compound & space group & case & theory & remark & result \\
\hline
Ag$_{3}$Sc$_{3}$TiS$_{8}$ & R$\bar{3}$m, rhombohedral & hole-type charge carriers & HSE06 + spin-orbit coupling & - & highest power factor over relaxation time (300 K) 27 ×10¹⁰ W/(m K² s); highest power factor over relaxation time (600 K) 62 ×10¹⁰ W/(m K² s); highest power factor over relaxation time (900 K) 87 ×10¹⁰ W/(m K² s) \\
HIO3 & P212121 & holes & r2SCAN + spin-orbit coupling & - & highest power factor over relaxation time (300 K) 11 ×10¹⁰ W/(m K² s); highest power factor over relaxation time (600 K) 19 ×10¹⁰ W/(m K² s); highest power factor over relaxation time (900 K) 21 ×10¹⁰ W/(m K² s) \\
Cs$_{3}$As$_{5}$O$_{9}$ & P31m, trigonal & free carriers (electrons) & r2SCAN + spin-orbit coupling & - & highest power factor over relaxation time (300 K) 3.8 ×10¹⁰ W/(m K² s); highest power factor over relaxation time (600 K) 10 ×10¹⁰ W/(m K² s); highest power factor over relaxation time (900 K) 16 ×10¹⁰ W/(m K² s) \\
BaCuN & C2/c, monoclinic & free carriers (electrons) & r2SCAN + spin-orbit coupling & The undoped crystal's own electrons and holes change the coefficient by 10 μV/K or more up to 10¹⁹ per cm³ at 300 K, up to 10²⁰ at 600 K and up to 10²⁰ at 900 K, and the second set's often at heavier doping and lower temperature too. Those values hang on the gap, and on giving electrons and holes the same relaxation time. r2SCAN can close a real gap. HSE06 gives these bands a gap of 0.55 eV & highest power factor over relaxation time (300 K) 2.2 ×10¹⁰ W/(m K² s); highest power factor over relaxation time (600 K) 5.0 ×10¹⁰ W/(m K² s); highest power factor over relaxation time (900 K) 9.5 ×10¹⁰ W/(m K² s) \\
RhSnSbO$_{6}$ & P4$_{2}$nm, tetragonal & free carriers (electrons) & r2SCAN + spin-orbit coupling & - & highest power factor over relaxation time (with a coefficient of at least 100 microvolt per K, 300 K) 5.7 ×10¹⁰ W/(m K² s); highest power factor over relaxation time (with a coefficient of at least 100 microvolt per K, 600 K) 24 ×10¹⁰ W/(m K² s) \\
C$_{8}$H$_{10}$K$_{2}$N$_{2}$Zn & C2/c, monoclinic & hole-type charge carriers & r2SCAN + spin-orbit coupling & - & highest power factor over relaxation time (300 K) 6.1 ×10¹⁰ W/(m K² s); highest power factor over relaxation time (600 K) 7.9 ×10¹⁰ W/(m K² s); highest power factor over relaxation time (900 K) 8.4 ×10¹⁰ W/(m K² s) \\
HfW$_{2}$O$_{8}$ & P$\bar{3}$m1, trigonal & free carriers (electrons) & r2SCAN + spin-orbit coupling & - & highest power factor over relaxation time (300 K) 6.1 ×10¹⁰ W/(m K² s); highest power factor over relaxation time (600 K) 18 ×10¹⁰ W/(m K² s); highest power factor over relaxation time (900 K) 33 ×10¹⁰ W/(m K² s) \\
Y$_{2}$Si$_{2}$O$_{7}$ & P2$_{1}$/m, monoclinic & free carriers (electrons) & HSE06 + spin-orbit coupling & - & highest power factor over relaxation time (300 K) 3.2 ×10¹⁰ W/(m K² s); highest power factor over relaxation time (600 K) 8.6 ×10¹⁰ W/(m K² s); highest power factor over relaxation time (900 K) 15 ×10¹⁰ W/(m K² s) \\
Ba$_{2}$Cu$_{2}$TeSF$_{2}$ & P4mm, tetragonal & free carriers (electrons) & r2SCAN + spin-orbit coupling & - & highest power factor over relaxation time (with a coefficient of at least 100 microvolt per K, 300 K) 3.6 ×10¹⁰ W/(m K² s); highest power factor over relaxation time (with a coefficient of at least 100 microvolt per K, 600 K) 9.4 ×10¹⁰ W/(m K² s) \\
BaSr3Ti4O12 & P4/mmm & electrons & HSE06 + spin-orbit coupling & - & highest power factor over relaxation time (with a coefficient of at least 100 microvolt per K, 300 K) 21 ×10¹⁰ W/(m K² s) \\
BaSrTe4 & P4/nbm & electrons & HSE06 + spin-orbit coupling & - & highest power factor over relaxation time (with a coefficient of at least 100 microvolt per K, 300 K) 32 ×10¹⁰ W/(m K² s) \\
FeSe2 & Pa-3 & holes & HSE06 + spin-orbit coupling & - & highest power factor over relaxation time (900 K) 41 ×10¹⁰ W/(m K² s) \\